When Ti6PtSn2 in P-62m is calculated with DFT-HSE06, the calculated VBM–CBM gap is 0.00 eV.
When I4/mcm Zr2Si(001) on Fm-3m CaO(100) is calculated with r²SCAN+rVV10, the shortest film–substrate distance is 2.25 Å and the interfacial dipole energy is 3.56 eV.
When tin at the antimony position in Ca$_{2}$Sb$_{2}$S$_{5}$ in P2$_{1}$/c (Wyckoff position 4e (0.12, 0.74, 0.57), at the chemical potential limit most favorable to the defect) is calculated with r²SCAN+rVV10 with HSE06 band edges, the E$_{form}$ (E$_{F}$ at midgap) is 0.34 eV.
We ran DFT-r2SCAN on CuLi6B4O10 in P-1 and found that its magnetic moment per atom is 0.05 Bohr magnetons per atom.
When CsCo$_{4}$Ge$_{3}$ in P4/mmm is calculated with r²SCAN+rVV10, the maximum magnetic moment on an individual atom is 0.91 μB, the magnetization is 0.00 T, the absolute value of the spin polarization at E$_{F}$ is 0.00 % and the magnetic energy difference ΔE = E$_{other}$ − E$_{FM}$ (lowest-energy other order) is -26 meV per magnetic atom.
We ran EAM (force field) on Cu$_{3}$Al in P6$_{3}$/mmc (biaxial ε$_{∥}$ = -0.75%, (10-10) plane) and found that its atomic volume is 11.5 Å3/atom.
We ran DFT-HSE06 on the Ga 2p3/2 core level of α-silver gallium oxide and found that its binding energy E$_{B}$ (E$_{VBM}$ = 0) is 1112.71 eV.
We ran r²SCAN + spin-orbit coupling on Cu2HgSnTeSe3 in Cm (remark: The undoped crystal's own electrons and holes change the coefficient by 10 μV/K or more up to 10²⁰ per cm³ at 300 K, up to 10²⁰ at 600 K and up to 10²⁰ at 900 K, and the second set's often at heavier doping and lower temperature too. Those values, of which some even have their sign reversed, hang on the overlap, and on giving electrons and holes the same relaxation time. r2SCAN can close a real gap) and found that its n$_{i}$ at 300 K is 1.3e+19 per cm³, its n$_{i}$ at 600 K is 2.9e+19 per cm³ and its n$_{i}$ at 900 K is 5.6e+19 per cm³.
We ran DFT-r2SCAN on Y$_{5}$PdSe$_{4}$ in C2/m and found that its lightness in the CIE L*a*b* color space is 65, its CIELAB a* is 12, its b* coordinate in CIELAB colour space is 19 and its colour coordinate C* (CIELAB) is 22.
We ran DFT-r2SCAN on RbZn(HSeO$_{3}$)$_{2}$Cl in P2/c and found that its V$_{zz}$ at the Rb nucleus is -3.11 ×10²¹ V/m², its EFG asymmetry parameter η at the Rb site is 0.83, its magnitude of C$_{Q}$(Rb) is 10.0 MHz, its Rb NQR frequency ν$_{NQR}$ (highest line) is 5.55 MHz, its V$_{zz}$ at the Zn nucleus is 2.80 ×10²¹ V/m² and its EFG asymmetry parameter η at the Zn site is 0.84.
When Tl(0001) deposited on Ta-terminated Ta$_{2}$B(001) is calculated with r²SCAN+rVV10, the work of interfacial separation per unit area is 2.12 J/m2, the work of adhesion W$_{ad}$ (at most 2γ_metal) is 0.94 J/m2, the θ$_{c}$ is 0 ° and the separation between the metal and substrate slabs is 2.62 Å.
When YCuOTe in P4/nmm is calculated with DFT-r2SCAN, the ε$_{∞}$ is 7.96, the phonon contribution to the static permittivity is 10.4, the real part of the refractive index is 2.82, the birefringence δ is 0.197, the electronic zero-frequency reflectivity R(0) is 0.227 and the electronic dipole polarizability is 12.4 Å³ per formula unit.
We ran DFT-r2SCAN on TiPtCu in I4mm and found that its elastic modulus c$_{11}$ is 223 GPa, its elastic modulus c$_{12}$ is 194 GPa, its elastic modulus c$_{13}$ is 134 GPa, its elastic modulus c$_{33}$ is 347 GPa, its elastic modulus c$_{44}$ is 82.8 GPa and its elastic modulus c$_{66}$ is 128 GPa.
We ran band alignment in G0W0 (on r²SCAN's bands) on InSiS$_{3}$(0001) in P-31m and found that its E$_{vac}$ − E$_{VBM}$ (G0W0, lowest-energy surface) is 7.23 eV and its E$_{vac}$ − E$_{CBM}$ (G0W0, most stable face) is 4.81 eV.
When a native arsenic interstitial in Ca$_{3}$In$_{2}$As$_{4}$ in Pnnm is calculated with r²SCAN+rVV10 with HSE06 band edges (remark: further charges may be stable), the ZPL energy for electron capture by the +1 charge state is 0.48 eV, the lattice reorganization energy λ (e⁻ capture, initial q = +1) is 0.43 eV, the average vibrational quantum for electron capture by a centre of charge +1 is 15 meV, the Huang–Rhys factor (lower bound) for electron capture in the +1 charge state is 27.9 and the classical ΔE$_{b}$ for nonradiative electron capture at charge +1 is 0.00 eV.
We ran DFT-r2SCAN on In2SnS in I-42d (on the lattice of In2SnSe) and found that its mean distance to the closest neighbouring atom is 2.757 Å and its average distance from the S site to its 4 nearest neighbors is 2.730 Å.
When NbZr$_{2}$TiN$_{2}$ in Amm2 is calculated with DFT-r2SCAN, the mean density of states in a window of roughly ±0.2 eV centred on E$_{F}$ is 0.429 states/eV per atom.
When LiMn3(PO4)3 in C2/c is calculated with r²SCAN+U, the convex hull distance ΔE$_{hull}$ is 19 meV atom⁻¹ and the crystallographic density D$_{x}$ is 3.52 g/cm^3.
We ran DFT-PBEsol on Mg4Pt3AuGa2 in C2 (+2% biaxial strain in the (001) plane) and found that its lowest ω$_{opt}$(Γ) (< 0 if imaginary) is 49.30 cm⁻¹.
When Sr$_{7}$Ga$_{16}$CrTe$_{16}$Se$_{16}$ in P2 is calculated with HSEsol, the crystallographic density D$_{x}$ is 5.12 g/cm^3 and the decomposition energy ΔE$_{d}$ (compound minus competing phases) is 37 meV atom⁻¹.
We ran r²SCAN+U+rVV10 shifted to the HSE06 gap on TlSrTiBr6 in Cc and found that its refractive index at 589 nm at 18° to the c axis is 2.06, its refractive index at 589 nm for light polarized at 19° to a is 2.11 and its RI at 589 nm (along b) is 2.12.
When Ba$_{4}$SrF$_{10}$ in I4/m is calculated with r²SCAN shifted to the HSE06 gap, the static refractive index n(0) is 1.50, the ε$_{∞}$ is 2.24, the optical constant n at 589 nm is 1.51, the birefringence in the long-wavelength limit is 0.000, the birefringence at 589 nm is 0.000 and the reciprocal dispersive power is 93.
We ran DFT-PBEsol on Rb$_{2}$KI$_{3}$ in P-3m1 and found that its lowest ω$_{opt}$(Γ) (< 0 if imaginary) is 38.89 cm⁻¹, its average electronic part of the relative permittivity is 2.896, its polarization-averaged long-wavelength refractive index is 1.702 and its birefringence n$_{∥}$ − n$_{⊥}$ relative to the optic axis is 0.002.
When calcium hydride iodide (CaHI) in P4/nmm is calculated with r²SCAN+rVV10, the VB1–VB2 splitting is 0.33 eV.